First-principles data

Formula, Space group, System, Theory, Remark, Result
Fe-Co-Zn compound FeCo4Zn, Cmmm, -, r²SCAN, -, K_0 178 GPa
AgCuCdSnSe4, I-4, "cadmium-on-silver antisite (Cd_Ag), growth conditions most conducive to defect formation", r2SCAN+rVV10 with HSE06 band edges, -, defect formation energy of the +1 charge state for E_F at the valence band edge -0.18 eV; defect formation energy of the 0 charge state for E_F at the valence band edge 0.43 eV
V-Ni-Rh compound VNiRh2, P4/mmm, -, r2SCAN + SOC, -, spin contribution to the magnetization 0.16 T
La-Pd-In-Al compound LaPd4In2Al, R-3m, -, r²SCAN, -, zz component of the La electric-field-gradient tensor in its principal axis system -5.34 ×10²¹ V/m²; asymmetry parameter η of the La EFG tensor 0.00; size of the La NMR quadrupolar coupling C_Q 26.6 MHz; highest-frequency La NQR line 5.70 MHz; zz component of the In electric-field-gradient tensor in its principal axis system 6.62 ×10²¹ V/m²; asymmetry parameter η of the In EFG tensor 0.00
cubic TaN(100)/Ag2BaSnS4(001) junction, -, -, r2SCAN+rVV10, -, shortest distance across the interface 2.55 Å; interfacial dipole shift -0.97 eV
Ti-Nb-Mo compound Ti2NbMo, C2/m, -, r²SCAN, -, first-neighbor distance r(Nb–Mo) 2.66 Å; first-neighbor distance r(Ti–Mo) 2.68 Å; Ti–Ti nearest-neighbor distance 2.85 Å
amorphous Ga59Sn33In8 oxide, -, -, r2SCAN with HSE06's shift, a learned potential made the glass, refractive index (633 nm) 2.003
strontium lutetium silver selenide SrLuAgSe3, Cmcm, -, HSE12+SOC, -, average volume per atom 25 Å³/atom
lanthanum platinum copper silicide La2Pt3CuSi4, P-4m2, -, r²SCAN, "metallic, and in good metals electrons carry most of the heat", K/μ 2.22; longitudinal wave velocity 4.91 km/s; transverse elastic wave velocity v_t 2.61 km/s; average sound velocity 2.91 km/s; characteristic Debye temperature Θ 330 K; minimum lattice thermal conductivity 0.82 W/(m K)
LiYSTe, P3m1, -, mBEEF, -, m_e* 0.95 m_e
Ta4FeCu3, Pmmm, -, mBEEF, doubtful: it includes the strain energy of another functional's geometry, formation energy 0.1 eV per atom
Sc4Ni2Rh, R-3m, -, r²SCAN, -, C11 158 GPa; C12 68.0 GPa; C13 72.8 GPa; C33 132 GPa; C44 60.8 GPa; C14 21.0 GPa
calcium iron silicide CaFeSi2, P21/m, -, r²SCAN, -, formation energy -0.4 eV per atom
ScHf5N3, C2/m, (10-1) surface, r²SCAN, -, work function 3.5 eV
Sr2La3Si7, P-62m, -, r²SCAN, -, ρ × λ (worst axis) 134 ×10⁻¹⁶ Ω m²
lanthanum platinum silicide LaPt2Si, Cmcm, -, r²SCAN, -, electronic density of states N(E_F) with SO coupling 0.58 per eV per atom; spin-orbit-corrected cohesive energy E_coh 5.91 eV per atom